CoLi8O6 (space group P63cm) by r²SCAN+U -> magnetisation 0.42 T